Q: What does PET-OMat-S (machine-learned potential) give for cubic perovskite strontium ferrate(IV)?
A: The cell volume V is 59.46 Å³ and the number of formula units Z is 1.

Q: What does LDA give for rock-salt SnTe [Fm-3m]?
A: The unit-cell volume is 244.3 Å³ and the number of atoms in the cell is 8.

Task: estimate the r²SCANh result for BaSrAuN [Cmcm].
Answer: unit cell volume 408.3 Å³ and number of atoms in the cell 16

Q: What does r2SCAN give for Sr6Rh2Pd [P-31m, #162]?
A: The cell volume (9 atoms) is 330.2 Å³ and the volume per atom is 36.69 Å³.

Task: estimate the r²SCAN+rVV10 result for CsBiZn2Br8 [R-3].
Answer: conventional cell volume (hexagonal axes) 1159 Å³ and number of formula units Z 3

Q: What does r2SCAN give for ScGeSb [P4/nmm]?
A: The cell volume V (Z = 2) is 128.6 Å³.

Q: What does PBEsol give for ZrNbN2 [Pmma]?
A: The volume of the unit cell (8 atoms) is 88.64 Å³ and the volume per atom is 11.08 Å³.

Q: What does r2SCAN give for ScBi2InO6 [R3]?
A: The unit-cell volume (hexagonal axes) is 424.3 Å³ and the number of atoms in the cell is 30.